Computed values

MACE-MPA-0 (machine-learned potential) run on PbO2 in Pnnm finished: minimum optical phonon frequency ω_min at the Γ point (imaginary modes negative) = 67.31 cm⁻¹